Simulation summary

At the r2SCAN+rVV10 level, CH3N2ORb in Pbca shows a splitting of the top two valence bands of 0.00 eV.
According to r²SCAN, Ti5CoNi4 in P4/mmm has a Fermi-level density of states of 0.87 per eV per atom.
At the r²SCAN level, GaPt3B in #155 shows a reflectance at a wavelength of 450 nm of 52 %, a reflectance at a wavelength of 550 nm of 60 %, a reflectance at a wavelength of 633 nm of 61 % and a reflectance at a wavelength of 650 nm of 61 %.
At the r2SCAN+rVV10 level, MgAu2HF11 in P21/c shows an effective mass of electrons in the layer plane of 7.8 m_0, an electron effective mass m_n* (density of states) of 9.1 m_0, an effective density of states in the conduction band at 300 K of 6.9e+20 cm⁻³, an energy distance from the lowest conduction band to the next of 0.00 eV, an effective mass of a hole (m*_h) of 11 m_0 and a m_h* (∥ layers) of 23 m_0.